Calculated properties

1. Ag<sub>2</sub>AlF<sub>5</sub> [No. 63]: r2SCAN calculated E<sub>g</sub>^dir 2.03 eV
2. Li<sub>4</sub>Ca(BO<sub>3</sub>)<sub>2</sub> [No. 58], missing O atom, site 4g at 0.07 0.65 0: r2SCAN with HSE06 band edges (remark: further charges may be stable) luminescence band width at 300 K for capture of a hole by the defect with charge 0 0.91 eV
3. RbNdW<sub>2</sub>O<sub>8</sub> [No. 15]: r2SCAN bulk modulus 93.3 GPa
4. Fr<sub>2</sub>LiSbAt<sub>6</sub> [No. 225]: r2SCAN+rVV10 E_above_hull 35 meV/atom, D<sub>calc</sub> 6.69 g/cc, formation energy with SOC -0.847 eV per atom
5. CoIr<sub>3</sub>Sb<sub>4</sub>Te<sub>4</sub> [No. 146], +2.4% biaxial strain in the (0001) plane: PET-OMat-S (machine-learned potential) lowest optical-branch frequency at the BZ center (negative for an imaginary mode) 82.60 cm^-1
6. C<sub>6</sub>H<sub>18</sub>Cl<sub>4</sub>CoN<sub>2</sub> [No. 2]: r2SCAN+rVV10 E_above_hull 49 meV/atom, atomization energy per atom 3.92 eV per atom, D<sub>calc</sub> 1.62 g/cc
7. glassy tin indium oxide (Sn<sub>0.51</sub>In<sub>0.49</sub>O<sub>1.755</sub>): r2SCAN with HSE06's shift (remark: a learned potential made the glass) n (λ = 633 nm) 2.105
8. silver hexaselenohypodiphosphate [No. 19], substitutional O on the Se site, site 4a at 0.24 0.2 0.79: r2SCAN with HSE06 band edges zero-phonon line (ZPL) for hole capture at q = -2 1.22 eV, relaxation energy E<sub>rel</sub> (hole capture, initial charge -2) 0.41 eV, avg. phonon energy (h⁺ capture at q = -2) 18 meV, lower-bound Huang-Rhys factor for capture of a hole by the defect with charge -2 22.9, classical barrier ΔE<sub>b</sub> for non-radiative hole capture in the -2 charge state 0.40 eV, PL peak position for radiative hole capture by the -2 charge state 0.81 eV
9. BaMg2Si2O7 [C2/c], +2% uniaxial strain along [100]: PBEsol static ε<sub>r</sub> 10
10. ordered MgSe<sub>0.5</sub>S<sub>0.5</sub> [No. 166], substitutional Yb on the Mg site: HSE06 charge-state transition level (0/+1) referenced to the VBM 1.29 eV, charge-state transition level (0/+1) under the CBM 1.61 eV
11. hexagonal boron nitride, defect pair of a N-on-B antisite defect and a B-on-N antisite defect: HSE06 metastable charge-state transition level (-1/0) referenced to the VBM 5.25 eV, metastable charge-state transition level (-1/0) under the CBM 0.30 eV, metastable charge-state transition level (-2/-1) referenced to the VBM 0.90 eV, metastable charge-state transition level (-2/-1) under the CBM 4.65 eV
12. In<sub>4</sub>GaP<sub>4</sub>Bi [No. 160], -1% biaxial strain in the (0001) plane: SCAN+rVV10 near-Fermi-level density of states (DOS, window half-width ≈ 0.2 eV) 0.129 states/eV per atom